DFT results

- ReNa₃Rb₂O₆ [C2/m, monoclinic], Ba replacing Rb (BaRb): DD-RSH-CAM (remark: further charges may be stable) (0/+) defect level above the top of the valence band 3.71 eV, (0/+) defect level below the bottom of the conduction band 1.52 eV
- InSe3 [P1]: r²SCAN+rVV10 maximum phonon frequency 242 1/cm, frequency of the uppermost LO branch as q → 0 239 1/cm, first moment of the normalized phonon density of states 131 1/cm, Debye temperature Θ_D based on the mean phonon frequency ⟨ω⟩ 251 K, maximum phonon gap 20 1/cm, zero-point energy correction 24.3 meV/atom